Calculated properties

[HSE06] Ti33.33O66.67 glass (at.%), Si on the Ti site (remark: this method failed its lab check; a learned potential made the glass): standard deviation of the (+1/0) charge transition level above the VBM across sites = 0.14 eV